1. CaZn5Te6 (P-31m): TM volume of the conventional unit cell 290.6 Å³, number of formula units Z 1, volume per atom 24.22 Å³
2. Sr4CdInSi2 (Pmm2): PBEsol volume of the conventional unit cell 246.6 Å³, number of formula units Z 1
3. Sr4Pt2Cd6Al7Ga (I-42m): r2SCAN volume of the conventional unit cell 915.1 Å³, number of formula units Z 2, volume per atom 22.88 Å³
4. Pt4SiHf3 (Pm): r2SCAN volume of the conventional unit cell (Z = 1) 142.2 Å³
5. BaPdH2 (P4/mmm): r2SCAN volume of the conventional unit cell (4 atoms) 61.56 Å³
6. CdZn4Te5 (Cm): PBEsol volume of the conventional unit cell 582.9 Å³, number of atoms in the cell 20, volume per atom 29.15 Å³
7. vacancy-ordered double perovskite cesium hexabromostannate: PBE volume of the conventional unit cell (Z = 4) 1419 Å³, volume per atom 39.42 Å³
8. cesium hexafluorobismuthate (CsBiF6) (Fm-3m): r2SCAN+rVV10 volume of the conventional unit cell (32 atoms) 966.7 Å³, volume per atom 30.21 Å³
9. Cu6CoF12 (P-1): r2SCAN+U volume of the conventional unit cell 221.5 Å³, number of atoms in the cell 19, volume per atom 11.66 Å³
10. Sr2SnTiO6 (P4/mmm): RPBE volume of the conventional unit cell 134.8 Å³, number of formula units Z 1
11. FeSi-type chromium monosilicide: r2SCAN volume of the conventional unit cell 98.32 Å³, number of atoms in the cell 8, volume per atom 12.29 Å³
12. CsCl-type VFe: r2SCAN (remark: doubtful) volume of the conventional unit cell 25.82 Å³, number of formula units Z 1, volume per atom 12.91 Å³
13. Ga7P4As3 (R3m): MACE-MPA-0 (machine-learned potential) volume of the conventional unit cell (hexagonal axes, 42 atoms) 925.2 Å³
14. ordered NaCaP0.5As0.5 (P4mm): PBEsol volume of the conventional unit cell 171.5 Å³, number of atoms in the cell 6
15. ZrSiS4 (P2/m): r2SCAN+rVV10 volume of the conventional unit cell 124.3 Å³, number of atoms in the cell 6
16. rock-salt cesium fluoride (Fm-3m): r2SCAN volume of the conventional unit cell 217.4 Å³, number of formula units Z 4
17. Ca2ZnN2 (I4/mmm): PBE volume of the conventional unit cell 163.0 Å³, number of atoms in the cell 10
18. Sr2LaNbO6 (Amm2): LDA volume of the conventional unit cell 334.4 Å³, number of atoms in the cell 20, volume per atom 16.72 Å³
19. Co3PdCu2 (P3m1): revPBE volume of the conventional unit cell 74.43 Å³, number of formula units Z 1, volume per atom 12.40 Å³
20. LaYSb2 (P4/mmm): PET-MAD-S 1.6 (machine-learned potential) volume of the conventional unit cell (Z = 1) 130.5 Å³, volume per atom 32.64 Å³
21. Cd2HgTe3 (P3m1): PBEsol volume of the conventional unit cell 206.5 Å³, number of atoms in the cell 6
22. lithium nitrate (LiNO3) (R-3c): PBE volume of the conventional unit cell (hexagonal axes, Z = 6) 307.1 Å³, volume per atom 10.24 Å³
23. RhCuGa2 (I-4m2): LDA volume of the conventional unit cell (8 atoms) 103.7 Å³
24. MgAgP (P4/nmm): BEEF-vdW volume of the conventional unit cell 109.0 Å³, number of formula units Z 2